Mn3RuPt12 (P4/mmm) | r²SCAN | resistivity times mean free path along worst axis 13.0 ×10⁻¹⁶ Ω m² | spin polarisation of current 31 %
Mg10ZnIn6 (P-31m) | r²SCAN | resistivity times mean free path along worst axis 14.0 ×10⁻¹⁶ Ω m²
SrAu2In6 (P4/mmm) | r²SCAN | resistivity times mean free path along worst axis 26.5 ×10⁻¹⁶ Ω m²
Zr3CuZn2 (P4/mmm) | r²SCAN | resistivity times mean free path along worst axis 17.3 ×10⁻¹⁶ Ω m²
MgPdIr2O6 (Cmmm) | r²SCAN | resistivity times mean free path along worst axis 49.6 ×10⁻¹⁶ Ω m² | spin polarisation of current -42 %
Sr2MgCu4Ge3 (P-4m2) | r²SCAN | resistivity times mean free path along worst axis 18.8 ×10⁻¹⁶ Ω m²
La5Ir2In2 (Cmce) | r²SCAN | resistivity times mean free path along worst axis 40.1 ×10⁻¹⁶ Ω m²
Sr2Ca (C2/m) | r²SCAN | resistivity times mean free path along worst axis 208 ×10⁻¹⁶ Ω m²
Y6Ir5Ag (Immm) | r²SCAN | resistivity times mean free path along worst axis 23.9 ×10⁻¹⁶ Ω m²
SrAg8Al4 (I4/mmm) | r²SCAN | resistivity times mean free path along worst axis 19.7 ×10⁻¹⁶ Ω m²
La5Ag2Sb (I4/mcm) | r²SCAN | resistivity times mean free path along worst axis 28.5 ×10⁻¹⁶ Ω m² | spin polarisation of current 1 %
Ni2Pt5Zn (Pbam) | r²SCAN | resistivity times mean free path along worst axis 15.2 ×10⁻¹⁶ Ω m² | spin polarisation of current 32 %